Simulation summary

Formula  Symmetry  Theory  Unit cell volume (hexagonal axes, Z = 6) [Å³]  Volume per atom [Å³]
B<sub>9</sub>CaN  R-3m  r2SCAN meta-GGA  543.8  8.240